Computed values

crystal  space group  method  result
orthorhombic BaSr3Sb4O14  No. 38  MACE-MPA-0 (machine-learned potential)  unit cell volume (44 atoms) 661.2 Å³
orthorhombic SiSSe  No. 46  r2SCAN+D3(BJ)  unit cell volume (Z = 4) 317.2 Å³; volume per atom 26.43 Å³
LaCuOTe  P4/nmm  HSEsol  unit-cell volume 158.7 Å³; number of atoms in the cell 8
orthorhombic Sc2Pt5Si3  No. 36  DFT (r2SCAN)  volume of the conventional unit cell (40 atoms) 632.0 Å³